Computed values

r2SCAN run on lanthanum copper iron oxide (La₂CuFeO₆) (space group #148) finished: total magnetization per formula unit = 3.0 Bohr magnetons
r2SCAN run on Lu5Os7Ge6 (space group Amm2) finished: total magnetization per formula unit = 0.00 Bohr magnetons
LDA run on strontium lanthanum cobalt hydride (SrLaCoH₆) (space group #216) finished: total magnetization per formula unit = 0.00 Bohr magnetons
r²SCAN+rVV10 run on Na3Ga2Bi3 (space group Cmcm) finished: total magnetization per formula unit = 0.00 Bohr magnetons
PBE+U run on Cd2FeV2O8 (space group Cmce) (remark: another spin order may be lower) finished: total magnetization per formula unit = 4.00 Bohr magnetons
PBEsol run on strontium ruthenium tin oxide (Sr₂RuSnO₆) (space group #87) (remark: not the ground state) finished: total magnetization per formula unit = 2.00 Bohr magnetons
r2SCAN run on Y4AlSe2 (space group Cmcm) finished: total magnetization per formula unit = 0.00 Bohr magnetons
PBE run on scandium iron telluride (ScFeTe₃) (space group #221) (remark: doubtful; another spin order may be lower) finished: total magnetization per formula unit = 2.38 Bohr magnetons
r²SCAN+D4 run on CdClF (space group P4/nmm) finished: total magnetization per formula unit = 0.00 Bohr magnetons
PBE+D3(BJ) run on rutile manganese(IV) oxide (remark: not the ground state) finished: total magnetization per formula unit = 3.00 Bohr magnetons
PBEsol run on L12 Pd₃Fe (space group #221) finished: total magnetization per formula unit = 4.35 Bohr magnetons
r2SCAN run on cesium tetratellurite (space group #122) finished: total magnetization per formula unit = 0.00 Bohr magnetons
r²SCAN+rVV10 run on Mg3PoSe2 (space group P63/mmc) finished: total magnetization per formula unit = 0.00 Bohr magnetons
r2SCAN run on lithium magnesium zirconium nitride (Li₄MgZr₁₅N₂₀) (space group #6) finished: total magnetization per formula unit = 0.00 Bohr magnetons
r2SCAN run on Ti₃AuC₂ MAX phase finished: total magnetization per formula unit = 0.00 Bohr magnetons
MS0 run on Ce-Pd-Cu-Ga compound Ce₂Pd₄CuGa₃ (space group #115) (remark: doubtful: the cells may be in different spin or electronic states, so their differences needn't come from the stated change; another spin order may be lower) finished: total magnetization per formula unit = 2.10 Bohr magnetons
r2SCAN run on lithium copper oxide (LiCu₃O₄) (space group #2) finished: total magnetization per formula unit = 0.00 Bohr magnetons
PBEsol run on sodium barium antimonide (NaBaSb₆) (space group #225) finished: total magnetization per formula unit = 0.00 Bohr magnetons
r2SCAN run on Mn-Pd compound MnPd₂ (space group #69) finished: total magnetization per formula unit = 0.00 Bohr magnetons
r2SCAN run on Pr₂VO₄(AsO₄) (space group #119) (remark: 4f moments left out) finished: total magnetization per formula unit = 0.00 Bohr magnetons
PBE run on Ni-Ag compound NiAg (space group #166) (remark: doubtful) finished: total magnetization per formula unit = 0.23 Bohr magnetons
r2SCAN run on CaZrP2 (space group R-3m) finished: total magnetization per formula unit = 0.00 Bohr magnetons
r2SCAN run on Mo-Fe-Al compound MoFeAl₄ (space group #22) finished: total magnetization per formula unit = 1.97 Bohr magnetons
PBEsol run on Rb₂TlBaLa₄Ta₅O₂₁ (space group #12) finished: total magnetization per formula unit = 0.00 Bohr magnetons
revTPSS run on PdPt2Ni (space group Pmmm) (remark: another spin order may be lower) finished: total magnetization per formula unit = 1.75 Bohr magnetons
HSE06 run on Rh-Co-Pt compound RhCo₆Pt (space group #187) finished: total magnetization per formula unit = 13.50 Bohr magnetons
r2SCAN run on K-Ga compound KGa₄ (space group #139) finished: total magnetization per formula unit = 0.00 Bohr magnetons
HSEsol run on Fe5Al2 (space group R-3m) finished: total magnetization per formula unit = 13.22 Bohr magnetons
r²SCAN+rVV10 run on gold molybdenum sulfide (Au₂MoS₄) (space group #82) finished: total magnetization per formula unit = 0.00 Bohr magnetons
r2SCAN run on manganese tungsten oxide (Mn₂WO₆) (space group #64) (remark: another spin order may be lower) finished: total magnetization per formula unit = 8.00 Bohr magnetons
PBE run on Li2CoSn2 (space group I41/amd) finished: total magnetization per formula unit = 0.01 Bohr magnetons
HSE06 run on SrB₅C₂N₂H₃ (space group #1) finished: total magnetization per formula unit = 0.00 Bohr magnetons